First-principles data

With r2SCAN, we obtain for the F-Ca pair (F_{i}–Ca_{Hf}) in monoclinic hafnium dioxide (remark: Ca_Hf–F_i(-1) can rearrange into a lower defect; the host may rearrange around Ca_Hf–F_i(-1); Ca_Hf–F_i can rearrange into a lower defect; the host may rearrange around Ca_Hf(0); F_i can rearrange into a lower defect) a binding energy of the complex for Ca_{Hf} (q = 0) + F_{i} (q = -1) ⇌ (Ca_{Hf}-F_{i}) (q = -1) (positive = bound) of 1.90 eV.
Calculations on Zn4B6O13 (I-43m) with PBEsol yield a pressure coefficient of the mean refractive index of -0.75 10⁻³ per GPa, a largest stress-optical coefficient of 3.98 per TPa, a max. AOFM for longitudinal acoustic waves of 0.52 10⁻¹⁵ s³/kg and a largest Brillouin scattering figure of merit n⁷p²/ρv of 1.0 10⁻⁹ m² s/kg.
With LAK, we obtain for PdPt3Ge8 (Pm-3m) a calculated band-gap energy of 0.00 eV.
Calculations on HfGeO4 (Cmmm) (-1.2% biaxial strain in the (100) plane) with PBEsol yield a median energy of optical transitions of 9.147 eV, an elastic strain energy of 5.657 meV/atom and an average of the two in-plane principal stresses (tension taken as positive) of -6.726 GPa.
Calculations on Rb2CoCl4 (Pnma) with r²SCAN+U+rVV10 yield a heat of formation of -1.77 eV/atom.
With PBEsol, we obtain for kesterite-type ZnCu2GeTe4 (-1% uniaxial strain along [100]) an atomic volume of 26.5 Å³/atom.
Calculations on Sc4CON2 (I4/mmm) with r2SCAN yield a heat of formation of -2.16 eV/atom.
With r2SCAN, we obtain for ZnBaAsO (P-3m1) an interband transition threshold of 1.50 eV, a solar absorptance α_s (opaque) of 74 %, a fraction of daylight transmitted by a 10-nm-thick film of 66 %, a spectral width of the hyperbolic regime of 0.00 eV and an average interband contribution to Im(ε) in the 800–2500 nm range of 0.31.
With r2SCAN, we obtain for BiAlPt2Zr2 (I-42d) (remark: signs depend on the cell's orientation) a second harmonic generation (SHG) coefficient d14 of 89.4 pm/V.
With GW (G0W0 from r²SCAN), we obtain for CaGeO3 perovskite (Pnma) a calculated direct band gap of 4.60 eV, a quasiparticle residue at the top of the valence band of 0.78, a CBM quasiparticle weight Z of 0.82, a calculated E_gap with SO coupling of 4.53 eV and a calculated minimum direct band gap with spin-orbit coupling of 4.60 eV.
Calculations on Mg2ZnO3 (P42/mmc) with HSE06 yield an atomic volume of 14.5 Å³/atom.
With r2SCAN, we obtain for Ir4HfY3 (P4/mmm) an Y 4d electron count per atom (filled states) of 2.1, a centre of gravity of the occupied Y 4d states with respect to the Fermi energy of -2.90 eV, a Hf 5d electron count per atom (filled states) of 2.9, a centre of gravity of the occupied Hf 5d states with respect to the Fermi energy of -3.71 eV, an Ir 5d electron count per atom (filled states) of 8.1 and a centre of gravity of the occupied Ir 5d states with respect to the Fermi energy of -2.82 eV.
Calculations on Ta5W3 (Cmmm) with r2SCAN yield a volume-specific absorption cross-section σ_abs/V of a small sphere in H₂O (400–700 nm) of 14 μm²/μm³ and a volume-specific absorption cross-section σ_abs/V of a small sphere in H₂O (700–1350 nm) of 5.4 μm²/μm³.
Calculations on SrIrF6 (P-1) with r2SCAN (remark: Some of its fitted couplings may be false, so none of these values can be relied on) yield a Curie–Weiss temperature of 0.23 K.
With HSE06, we obtain for TiIBr2 (Amm2) a calculated direct band gap of 2.32 eV and a calculated E_gap with SO coupling of 2.29 eV.
Calculations on Sc2Se2Te (Immm) with r2SCAN yield a lowest zone-center optical phonon frequency (negative if imaginary) of 53.15 cm⁻¹, a direction-averaged lattice contribution to the thermal conductivity at 300 K of 6.399 W/(m K) and an isotopically pure lattice thermal conductivity κ_pure at 300 K, averaged over x, y and z of 6.496 W/(m K).
Calculations on La3CuPbS7 (P63) with r2SCAN yield a conduction-band effective mass of 0.70 m0.
Calculations on the vacancy-O pair (V_{P}–O_{P}) in gallium monophosphide with HSE06 (remark: the host may rearrange around O_P–v_P(0); O_P–v_P can rearrange into a lower defect) yield a defect magnetic moment μ in the q = 0 state of 0 μ_B.
With r²SCAN+rVV10, we obtain for Hg2TeO4 (C2/c) a hole effective mass along the b axis of 0.67 m0, an effective mass of holes at 10° to the bc-plane normal of 2.5 m0 and an effective mass of holes at 10° to the c-axis of 2.6 m0.
Calculations on In3Au2Co2Sb3 (P3m1) with PBEsol yield a lowest zone-center optical phonon frequency (negative if imaginary) of 37.62 cm⁻¹.
With r2SCAN, we obtain for Be3MgO4 (Cm) (remark: doubtful) a harmonic average of the effective mass of holes over crystal directions of 1.718 m0.
With r²SCAN+rVV10 with HSE06 band edges, we obtain for a Cr2AlC(0001)/Si3Ge(110) [diamond structure (100)] Schottky contact (remark: this method failed a lab check: a barrier's change between two metals on one substrate) a Schottky barrier height for electrons of 0.43 eV and a Schottky barrier height for holes of 0.40 eV.
Calculations on lithium trichlorostannate (R3c) with r²SCAN+rVV10 shifted to the HSE06 gap yield an ordinary index n_o at 589 nm (E ⊥ c) of 2.04 and a refractive index n_c at 589 nm of 2.01.
With r²SCAN+rVV10, we obtain for magnesium antimonate (P321) a compression modulus of 161 GPa.
With r2SCAN, we obtain for PtNa2C2 (P-3m1) an average longitudinal optical (LO) phonon energy of 24 meV.
With r2SCAN, we obtain for ZnCuPt2Sc2 (Ibam) a size of the Cu NMR quadrupolar coupling C_Q of 7.04 MHz, a highest-frequency Cu NQR line of 3.83 MHz, a principal EFG component V_zz at the Zn site of -2.76 ×10²¹ V/m², an EFG asymmetry parameter η at the Zn site of 0.32, a size of the Zn NMR quadrupolar coupling C_Q of 8.14 MHz and a highest-frequency Zn NQR line of 2.39 MHz.
With r²SCAN+rVV10, we obtain for Ga2AuAgTe4 (I-4) a band gap pressure coefficient of 74.8 meV/GPa, a calculated derivative of the band gap with respect to ln V of -3.99 eV, a calculated derivative of the smallest direct gap with respect to ln V of -3.99 eV and a bulk modulus B of 53.3 GPa.
With r2SCAN, we obtain for IrFe3 (P4/mmm) a maximum ρλ over the transport axes of 12.9 ×10⁻¹⁶ Ω m² and a spin polarization of the current of 50 %.
Calculations on La3PtAg (C2/m) with r2SCAN yield a magnetization M of 0.03 μB per atom.
Calculations on a film of Si2CN4(100) on CuGaTe2(110) with r²SCAN+rVV10 with HSE06 band edges yield a valence band offset of Si2CN4 with respect to CuGaTe2 of -2.04 eV and a conduction band offset of Si2CN4 with respect to CuGaTe2 of 2.53 eV.
With HSE06, we obtain for the (100) surface plane of Rh2MnSb (I4/mmm) (4.1 Å film) a magnetization M of 1.27 μB per atom.
With r2SCAN, we obtain for YMgCu2Si2 (P-3m1) a Drude plasma energy ħΩ_p of 5.01 eV, an RMS Fermi velocity of 6.75 ×10⁵ m/s, a product of resistivity and mean free path of 14.2 ×10⁻¹⁶ Ω m², a smallest intraband plasma frequency of 4.79 eV, a max. plasma freq. of 5.41 eV and a ρ_0λ along the best axis of 12.3 ×10⁻¹⁶ Ω m².